{"formula": "Al5Mn2Ti", "sg": "No. 139", "xc": "PBEsol", "mean spin polarisation of a current that phonons alone scatter [%]": -6, "largest spin polarisation along any direction of a current that phonons alone scatter [%]": 38, "size of the mean spin polarisation of a current that phonons alone scatter [%]": 6, "phonon-limited resistivity at 300 K along the best direction [μΩ cm]": 20.05}